Computed values

- HgAg₂Br₄ (I4̄): HSEsol total moment μ_tot 0.00 μB per formula unit
- Sr2BC2N2(CN) (R3m): DFT-r2SCAN M_tot per f.u. 0.00 Bohr magnetons
- AlGe₃N₅ (Cmc2₁): DFT-r2SCAN net moment 0.00 μB/formula unit
- RuSi₃As₃ (Cm): DFT-r2SCAN net magnetic moment 0.00 μB/formula unit
- CoLaSrO₄ (Cmcm): DFT-PBE (remark: other calculations of this phase find no net moment) net magnetic moment 1.12 μB/formula unit
- Gd3CuO6 (Cmmm): r2SCAN+U (remark: the magnetic order is undecided) magnetic moment 7.0 μB per formula unit
- Si₃C₂S₂ (P4₂/nmc): r2SCAN+D4 total magnetic moment 0.00 μB per formula unit
- TiCrF₈ (P1̄): r2SCAN+U+rVV10 (remark: the magnetic order is undecided) net magnetic moment 2.0 μB per formula unit
- SnNiRe (F4̄3m): PBEsol+SOC (remark: another spin order may be lower) total spin moment per formula unit 1.88 μB
- TaIO₅ (Pm): DFT-r2SCAN M_tot per f.u. 0.00 Bohr magnetons
- Pt₂Au₉Mn (P4/mmm): DFT-PBEsol (remark: another spin order may be lower) net moment 4.50 μB/formula unit
- Mn₈La₆Mg₁₅C (Fm3̄m): DFT-PBE total magnetic moment per formula unit 0.00 μB
- CoFeTiSi (F4̄3m): DFT-r2SCAN (remark: other calculations of this phase find no net moment) total magnetic moment 1.0 μB/formula unit
- TiLiCs₂Cl₆ (P3̄m1): DFT-PBEsol (remark: another spin order may be lower) magnetic moment 1.0 μB per formula unit
- RuPdYO₅ (C2/m): DFT-r2SCAN total magnetic moment 1.06 μB per formula unit
- NaN3 (R-3m): r2SCANh total magnetic moment 0.00 μB per formula unit